Calculated properties

According to r2SCAN+rVV10, Hg2SeS (P3m1) has a volume of the unit cell of 109.1 Å³, a number of atoms in the cell of 4 and a volume per atom of 27.28 Å³.
According to MACE-MPA-0 (machine-learned potential), C3Si5 (Amm2) has a unit cell volume (16 atoms) of 202.4 Å³.
At the DFT (r2SCAN) level, KLaHf2O6 (potassium lanthanum hafnium oxide) (Pmm2) shows a volume of the unit cell of 139.0 Å³ and a number of atoms in the cell of 10.
At the r2SCAN+U+rVV10 level, Ni3Ti5Cl24 (nickel titanium chloride) (P-31m) shows a unit cell volume of 761.0 Å³, a number of formula units Z of 1 and a volume per atom of 23.78 Å³.
At the DFT (LDA) level, Co2Sn3Ge (cobalt tin germanide) (Pn-3m) shows a unit cell volume of 211.9 Å³ and a number of atoms in the cell of 12.
According to DFT (r2SCAN), HfSbH (P-6m2) has a conventional cell volume (3 atoms) of 47.88 Å³ and a volume per atom of 15.96 Å³.
According to DFT-PBEsol, intermetallic Mo3WRh8 (Cm) has a cell volume (24 atoms) of 335.8 Å³.
According to r2SCAN+rVV10, Ba2YInSe5 (barium yttrium indium selenide) (Cmc21) has a unit cell volume of 1073 Å³ and a number of formula units Z of 4.
At the DFT-PBE level, intermetallic IrNiCu (P3m1) shows a cell volume V of 38.26 Å³ and a number of formula units Z of 1.
According to WC, chalcopyrite AgAlS2 has a cell volume V (Z = 4) of 332.1 Å³ and a volume per atom of 20.76 Å³.
At the rVV10 level, BP (P63/mmc) shows a cell volume V (4 atoms) of 66.40 Å³ and a volume per atom of 16.60 Å³.
At the DFT (r2SCAN) level, KNaPtP2 (potassium sodium platinum phosphide) (Cmcm) shows a cell volume (20 atoms) of 459.4 Å³.
According to DFT (r2SCAN), klockmannite CuSe (P63/mmc) has a unit cell volume (Z = 6) of 238.6 Å³ and a volume per atom of 19.88 Å³.
According to r2SCAN+rVV10, TbLu3Br6 (terbium lutetium bromide) (C2/m) has a unit cell volume of 1177 Å³ and a number of atoms in the cell of 40.
According to DFT (r2SCAN), intermetallic Ca2LaAg2 (P4/mbm) has a cell volume (10 atoms) of 294.2 Å³.
At the DFT (r2SCAN) level, MgTaRhIr (I-4m2) shows a cell volume (Z = 2) of 122.4 Å³.
At the DFT-PBEsol level, InAlAsSb (Pmc21) shows a conventional cell volume of 227.3 Å³ and a number of formula units Z of 2.
According to SevenNet-l3i5 (machine-learned potential), GeSi3 (R3m) has a cell volume V (hexagonal axes) of 254.1 Å³ and a number of formula units Z of 3.
According to DFT-PBEsol, PrFeSi (P4/nmm) has a unit-cell volume of 101.8 Å³ and a number of atoms in the cell of 6.
According to B3LYP, isoferroplatinum (FePt3) has a volume of the unit cell of 61.84 Å³ and a number of atoms in the cell of 4.
According to r2SCAN+rVV10, AlSiO3(OH) phase Egg has a unit cell volume of 212.8 Å³ and a number of formula units Z of 4.
At the DFT (r2SCAN) level, rock-salt SrTe shows a cell volume (8 atoms) of 301.6 Å³.
At the DFT-PBE level, In3GaYN5 (indium gallium yttrium nitride) (R3m) shows a unit-cell volume (hexagonal axes) of 471.8 Å³ and a number of formula units Z of 3.
According to DFT-PBEsol, Ti2VTe4 (titanium vanadium telluride) (P-1) has a cell volume (7 atoms) of 158.5 Å³ and a volume per atom of 22.64 Å³.